Task: estimate the DFT-r2SCAN result for TaNi2Cu (I-4m2, no. 119) (fixed ZrNi2Cu cell) (remark: doubtful).
Answer: Drude ħω_p (c-axis component) 2.004 eV